| compound | space group | method | result |
|---|---|---|---|
| MoPt2 | I4/mmm, tetragonal | PET-OMAD-S (machine-learned potential) | ΔH_f -0.23 eV atom⁻¹ |
| CsH2ClF8 | P-1, triclinic | DFT-HSE06 | calculated smallest direct gap 3.98 eV; calculated E_gap with SO coupling 3.97 eV |